Q: What does r²SCAN+rVV10 give for non-crystalline Y0.93Hf0.07O1.535 (remark: a learned potential made the glass; this method failed its lab check; its conductivities tend to be low)?
A: The 100 K thermal conductivity by the Allen-Feldman (AF) method is 0.501 W/(m·K), the 150 K thermal conductivity by the Allen-Feldman (AF) method is 0.684 W/(m·K), the 200 K thermal conductivity by the Allen-Feldman (AF) method is 0.803 W/(m·K), the 250 K thermal conductivity by the Allen-Feldman (AF) method is 0.880 W/(m·K), the 400 K thermal conductivity by the Allen-Feldman (AF) method is 0.991 W/(m·K) and the 500 K thermal conductivity by the Allen-Feldman (AF) method is 1.02 W/(m·K).

Task: estimate the r²SCAN+rVV10 result for amorphous Hf48Al40Zr12 oxide (remark: a learned potential made the glass; this method failed its lab check; its conductivities tend to be low).
Answer: 100 K thermal conductivity by the Allen-Feldman (AF) method 0.386 W/(m·K), 150 K thermal conductivity by the Allen-Feldman (AF) method 0.570 W/(m·K), 200 K thermal conductivity by the Allen-Feldman (AF) method 0.716 W/(m·K), 250 K thermal conductivity by the Allen-Feldman (AF) method 0.827 W/(m·K), 400 K thermal conductivity by the Allen-Feldman (AF) method 1.01 W/(m·K) and 500 K thermal conductivity by the Allen-Feldman (AF) method 1.07 W/(m·K)

Task: estimate the r²SCAN+rVV10 result for amorphous Sb54Se46 (remark: a learned potential made the glass; this method failed its lab check; its conductivities tend to be low).
Answer: 600 K thermal conductivity by the Allen-Feldman (AF) method 0.193 W/(m·K)

Q: What does r²SCAN+rVV10 give for non-crystalline Si0.95Al0.05OxNy (N/(N+O) = 0.44) (remark: a learned potential made the glass; this method failed its lab check; its conductivities tend to be low)?
A: The 100 K thermal conductivity by the Allen-Feldman (AF) method is 0.438 W/(m·K), the 150 K thermal conductivity by the Allen-Feldman (AF) method is 0.672 W/(m·K), the 200 K thermal conductivity by the Allen-Feldman (AF) method is 0.847 W/(m·K), the 250 K thermal conductivity by the Allen-Feldman (AF) method is 0.978 W/(m·K), the 400 K thermal conductivity by the Allen-Feldman (AF) method is 1.22 W/(m·K) and the 500 K thermal conductivity by the Allen-Feldman (AF) method is 1.30 W/(m·K).